Calculated properties

1. Ge₃Sn₆C (R3m): GAM unit cell volume (hexagonal axes, 30 atoms) 910.7 Å³, volume per atom 30.36 Å³
2. TlGaCl₆ (R3̄): r²SCAN cell volume V (hexagonal axes) 571.4 Å³, number of formula units Z 3